Calculated properties

Within r2SCAN, the neutral As vacancy ($\mathrm{V_{As}}$) in iridarsenite (iridium diarsenide) (P2$_{1}$/c, #14) (in the arsenic-rich limit, 4e position at fractional coordinates 0.35, 0.63, 0.13) is found to have a formation energy without structural relaxation of 4.28 eV.
Within r²SCAN+rVV10, Tl$_{2}$ZnI$_{4}$ (P2$_{1}$, #4) is found to have an energy offset between the first and second valence bands of 0.03 eV.